{"formula": "monoclinic Cu2SiS3", "sg": "Cc", "xc": "HSE06", "conventional cell volume [Å³]": 427.9, "number of atoms in the cell": 24}